Simulation summary

HSE06 run on La3AgO6 (space group P2/m), interstitial O (O_i) (remark: further charges may be stable) finished: (2+/0) thermodynamic transition level above the valence band edge = 0.95 eV, (2+/0) thermodynamic transition level below the conduction band edge = 1.52 eV, (0/2-) thermodynamic transition level above the valence band edge = 1.95 eV, (0/2-) thermodynamic transition level below the conduction band edge = 0.51 eV
r²SCAN+rVV10 run on LaY3Se6 (space group P21/m), T = 600 K finished: phonon frequency at 50% of cumulative κ_lat (grain size 100 nm) = 54 cm⁻¹, phonon frequency at 90% of cumulative κ_lat (grain size 100 nm) = 123 cm⁻¹
r2SCAN run on Pd3AgZn (space group C2/m) finished: PDOS(EF) of palladium 4d orbitals per eV per atom of Pd = 0.29, PDOS(EF) of silver 4d orbitals per eV per atom of Ag = 0.056, PDOS(EF) of zinc 3d orbitals per eV per atom of Zn = 0.006
r²SCAN+U run on InCrWO6 (space group P-31c) finished: average chromium spin moment with its induced spin polarisation included = 3 μB
HSE06 run on orthorhombic SiP2 (space group Pbam), P vacancy, site 4g at 0.17 0.3 0 (remark: further charges may be stable) finished: (+/0) thermodynamic transition level above the valence band edge = 0.47 eV, (+/0) thermodynamic transition level below the conduction band edge = 1.41 eV, (0/-) thermodynamic transition level above the valence band edge = 1.07 eV, (0/-) thermodynamic transition level below the conduction band edge = 0.81 eV
r2SCAN run on Na3Ca2ZrO6 (space group C2/m) finished: PDOS(EF) of calcium 3d orbitals per eV per atom of Ca = 0.034, PDOS(EF) of zirconium 4d orbitals per eV per atom of Zr = 0.013, PDOS(EF) of oxygen 2p orbitals per eV per atom of O = 1.05
r²SCAN+rVV10 run on ScAl3N4(010) [wurtzite (11-20)] on a hexagonal GaN(11-20) substrate finished: interface separation energy = 4.29 J m-2, shortest nearest-neighbour distance across the interface = 1.90 angstrom, interface dipole = -1.29 eV
r2SCAN run on Li2RaSe2 (space group I4/mmm) finished: atomic volume = 24.2 Å^3/atom
r2SCAN run on Eu(SeO3)Br (space group Pnma) finished: NN Se–O separation = 1.68 angstrom, NN Eu–O separation = 2.26 angstrom, NN Eu–Br separation = 2.94 angstrom
r²SCAN with HSE06 band edges run on La2MgNiO6 (space group R-3), Cr dopant on a Ni site (CrNi) (remark: Its formation energy is below zero at every Fermi level, so either the crystal takes up this defect in bulk, or a competing phase that would limit it isn't listed) finished: number of unpaired spins in charge state +2 = 0.00, number of unpaired spins in charge state +1 = 1, number of unpaired spins in charge state 0 = 2, number of unpaired spins in charge state -1 = 3
r²SCAN+rVV10 run on CdGe0.375Si0.625As2 (space group I-42d), random alloy finished: E_form = -0.17 eV per atom
r2SCAN run on LiBi2PaO6 (space group P21/c) finished: number of 6s electrons per bismuth atom in filled states = 1.7, occupied Bi 6s band centre relative to the VBM = -7.82 eV, number of 6p electrons per bismuth atom in filled states = 1.4, occupied Bi 6p band centre relative to the VBM = -3.20 eV, number of 6d electrons per protactinium atom in filled states = 1.6, occupied Pa 6d band centre relative to the VBM = -3.19 eV
r²SCAN+rVV10 run on PtIn2(110) on a BaAu2P4(001) substrate finished: shortest nearest-neighbour distance across the interface = 2.41 angstrom
r²SCAN with HSE06 band edges run on BaZrO3 (space group I4/mcm), O vacancy (VO), crystallographic site 4a located at 0, 0, 0.25 (remark: further charges may be stable) finished: zero-phonon transition energy for hole capture by the q = +1 defect = 3.40 eV, avg. phonon energy (h⁺ capture at q = +1) = 51 meV, vertical emission energy for radiative hole capture by the +1 state = 2.29 eV
r2SCAN run on BePtO3 (space group R-3c) finished: E_form = -1.45 eV per atom
r²SCAN+rVV10 run on NbSe3 (space group P21/m) finished: PDOS(EF) of niobium 4d orbitals per eV per atom of Nb = 0.41, PDOS(EF) of selenium 4p orbitals per eV per atom of Se = 0.074